At the DFT (r2SCAN) level, tetragonal Sc2AuZn (P4/mmm, tetragonal) shows an average Sc Bader charge of 1.55 e, an average Au Bader charge of -1.80 e and an average Zn Bader charge of -1.31 e.

According to DFT (r2SCAN), trigonal SrCa2Te3 (P-3m1, trigonal) has a softest optical mode frequency at q = 0 (negative if unstable) of 68.08 cm⁻¹, a direction-averaged lattice contribution to the thermal conductivity at room temperature of 5.542 W m-1 K-1, a phonon thermal conductivity perpendicular to the c-axis at room temperature of 5.468 W m-1 K-1, a lattice thermal conductivity in the c direction at room temperature of 5.691 W m-1 K-1 and a direction-averaged lattice contribution to the thermal conductivity at room temperature with every element isotopically pure of 5.721 W m-1 K-1.

At the r²SCAN+rVV10 level, a tetragonal Nb2MoSb2AsTe4(112) slab (I-42m, tetragonal) (remark: may be polar) shows an E_surf of 1.1 J m⁻².

At the DFT-PBEsol level, tetragonal CaS2 (I4/mcm, tetragonal) shows a static dielectric constant κ of 11.

At the GW (G0W0@r²SCAN) level, tetragonal Ga4SnSb2Te (I-42m, tetragonal) shows a calculated band-gap energy of 0.7 eV.

At the DFT (r2SCAN) level, the (100) surface of Nb3Ga2 (P4/mbm) (ending in Ga over Nb) shows an electron work function of 4.3 eV.

At the r²SCAN+SOC level, BaAu2SiSe3S (P1) (remark: The undoped crystal's own electrons and holes change the coefficient by 10 μV/K or more up to 10¹⁸ per cm³ at 900 K, and the second set's often at heavier doping and lower temperature too. Those values hang on the gap, and on giving electrons and holes the same relaxation time. r2SCAN usually makes a gap too narrow. HSE06 gives these bands a gap of 1.41 eV) shows a thermopower S (undoped, T = 600 K) of -200 μV K⁻¹ and a thermopower S (undoped, T = 900 K) of -147 μV K⁻¹.

According to DFT (r2SCAN), Sr2ScO3F (P4/nmm) has an enthalpy of formation of -3.6 eV per atom.

According to hybrid DFT (HSE06), tetragonal CsNaO (P4/nmm, tetragonal) has a calculated band-gap energy of 3.5 eV.

At the r²SCANh level, perovskite KCuF3 (I4/mcm, tetragonal) shows a calculated min. direct gap of 3.28 eV.

According to hybrid DFT (HSE06), orthorhombic SbSe (Pbcm, orthorhombic) has a calculated band-gap energy of 0.7 eV.

At the DFT (r2SCAN) level, hexagonal LaMgNi8B2 (P6/mmm, hexagonal) shows a DOS at EF of 0.27 per eV per atom.

At the DFT (r2SCAN) level, orthorhombic SrYON (Pbcm, orthorhombic) shows a calculated min. direct gap of 1.68 eV.

According to DFT (r2SCAN), tetragonal Sr2PdAu3Ge4 (P-4m2, tetragonal) has an average Sr Bader charge of 1.44 e, an average Pd Bader charge of -0.53 e, an average Au Bader charge of -0.91 e and an average Ge Bader charge of 0.09 e.

According to DFT (r2SCAN), tetragonal Sm2Pd2Cd (P4/mbm, tetragonal) has an energy below which phonons contribute half of the electrical resistivity at 77 K of 9.0 meV.

According to DFT-PBEsol, Pb4Se5S (C2/m) (on the lattice of Sn4Se5S) has an average DOS within approximately ±0.2 eV of the Fermi level of 0.168 states/eV per atom.

At the r²SCAN+rVV10 with HSE06 band edges level, an O_Sb center in monoclinic InAl2Sb3 (Cc, monoclinic) (4a site, fractional coordinates 0.13, 0.09, 0.39, growth limit where the defect forms most readily) (remark: further charges may be stable) shows a midgap formation energy of 2.56 eV.

According to DFT (r2SCAN), monoclinic fergusonite-type HoNbO4 (absolute temperature 300 K) has a phonon thermal conductivity along the a axis of 5.5 W m-1 K-1, a b-axis lattice thermal conductivity of 4.2 W m-1 K-1 and a lattice part of the thermal conductivity along c of 5.5 W m-1 K-1.

According to PET-OMat-S (machine-learned potential), rhombohedral TiIr2RhAl4 (R-3m, rhombohedral) (remark: not the ground state) has a G_Hill of 59.25 GPa, a Hill-averaged Young's modulus of 159.6 GPa, a single-crystal elastic constant C11 of 281.4 GPa, a single-crystal elastic constant C12 of 140.1 GPa, a single-crystal elastic constant C13 of 108.2 GPa and a single-crystal elastic constant C33 of 284.2 GPa.

According to r²SCAN+U, rhombohedral Co2Ti3P6TeO24 (R3, rhombohedral) has an energy above hull (E_hull) of 92 meV atom⁻¹, a D_calc of 3.57 g/cm^3 and a formation energy per atom including spin-orbit coupling of -2.424 eV per atom.

At the r²SCANh level, monoclinic GeNb2O5S (Cc, monoclinic) shows a static dielectric constant κ of 31.

At the hybrid DFT (HSE06) level, hexagonal CaAl9HfO15(BO3) (P6_3/m, hexagonal) shows a calculated band-gap energy of 6.7 eV.

At the DFT (r2SCAN) level, tetragonal Sc4RuIr (P4/mmm, tetragonal) shows an average Bader volume per Sc atom of 14.5 Å^3, an average Bader volume per Ru atom of 31.1 Å^3 and an average Bader volume per Ir atom of 32.4 Å^3.

According to DFT (r2SCAN), YCoAl3 (Pnma) (remark: metallic, and in good metals electrons carry most of the heat) has a ratio of bulk modulus to shear modulus of 1.59, a longitudinal wave velocity of 6.50 km/s, a shear wave velocity of 3.80 km/s, a vm of 4.22 km/s, a θD of 485 K and a minimum lattice thermal conductivity of 1.2 W m-1 K-1.

At the DD-RSH-CAM level, monoclinic SrPbHgO2Cl2 (Cm, monoclinic) (keeping the BaPbHgO2Cl2 lattice) shows a calculated band-gap energy of 5.2 eV.

At the DFT (r2SCAN) level, monoclinic Tl2BiAsTe4 (P2/m, monoclinic) shows an effective mass of electrons of 0.11 m_e.

At the r²SCAN with HSE06 band edges level, a Sb_Se center in triclinic LiGeSe2 (P-1, triclinic) (2i site at (0.29, 0.78, 0.4)) (remark: further charges may be stable) shows a zero-phonon transition energy for hole capture by the q = -1 defect of 1.12 eV, a relaxation energy for hole capture in charge state -1 of 0.35 eV, an average phonon energy ⟨ħω⟩ for hole trapping at a defect of charge -1 of 27 meV, a lower-bound Huang-Rhys factor for capture of a hole by the defect with charge -1 of 13.0, a classical hole capture barrier (q = -1) of 0.43 eV and a free-to-bound emission peak (radiative hole capture, initial q = -1) of 0.78 eV.

At the PET-OMat-S (machine-learned potential) level, orthorhombic Cu3AsS3Se (Amm2, orthorhombic) shows an enthalpy of formation of -0.2 eV per atom.

At the DFT (r2SCAN) level, YCu4Al8 (I4/mmm) shows a superconducting critical temperature Tc at μ* = 0.10 of 0.00 K and a superconducting critical temperature Tc at μ* = 0.16 of 0.00 K.

According to DFT-PBEsol, orthorhombic MnIr (Pmma, orthorhombic) has an average DOS within approximately ±0.4 eV of the Fermi level of 0.782 states/eV per atom and a maximum atom-resolved spin moment of 1.612 μB.

According to DFT (r2SCAN), orthorhombic MoMnC (Pmn2_1, orthorhombic) has a D_calc of 7.77 g/cm^3, an energy above the convex hull of competing phases of 44 meV atom⁻¹, a cohesive energy of the solid of 5.56 eV per atom and a density of states at the Fermi energy of 0.32 per eV per atom.

According to HSE06+SOC, negative charge carriers (e⁻) in elpasolite Rb2KInF6 has a thermopower at 900 K for a doping level of 1e+18 cm⁻³ of -558 μV K⁻¹, a thermopower at 900 K for a doping level of 1e+19 cm⁻³ of -360 μV K⁻¹ and a thermopower at 900 K for a doping level of 1e+20 cm⁻³ of -175 μV K⁻¹.